First-principles data

CaThNb2O8 (021) (C2, monoclinic) by r²SCAN => E_surf 1.14 J/m²
Be2GeSiN4 (100) (I-4, tetragonal) by r²SCAN => E_surf 3.80 J/m²
LaRuSi3 (101) (I4mm, tetragonal) by r²SCAN => E_surf 1.51 J/m²
TaPd5Zn4 (110) (P4/mmm, tetragonal), 8.0 Å film by HSEsol (remark: doubtful: it includes the strain energy of another functional's geometry) => E_surf 1.86 J/m²
YFe3Si2 (30-31) (P6/mmm, hexagonal) by r²SCAN => E_surf 2.00 J/m²
Sc2CuAu3 (100) (P4mm, tetragonal), top layer half a layer of ScAu2, then ScCuAu by r²SCAN => E_surf 1.68 J/m²
Lu7SbSe7 (100) (F-43m, cubic) by r²SCAN => E_surf 0.54 J/m²
Sc6As2S (101) (C2/m, monoclinic) by r²SCAN => E_surf 1.10 J/m²
AsO2 (101) (Pnma, orthorhombic), top layer As, then 2 O by r²SCAN+rVV10 => E_surf 0.67 J/m²
LaNbSi (P4/nmm), (001) surface by r²SCAN => E_surf 0.45 J/m²
Sb7Te (P3m1), (10-12) surface by LDA => E_surf 0.29 J/m²
FeCoPt2 (221) (P4/mmm, tetragonal) by r²SCAN => E_surf 2.27 J/m²
BaPtSi2P (110) (I4mm, tetragonal) by GGA-PBEsol => E_surf 0.94 J/m²
Ta2WSi (110) (P42/nbc, tetragonal) by r²SCAN => E_surf 2.59 J/m²
Sc4Zn3Ga (100) (Im-3m, cubic) by r²SCAN => E_surf 1.66 J/m²
ScSbO4 (010) (Cmmm, orthorhombic) by r²SCAN => E_surf 0.78 J/m²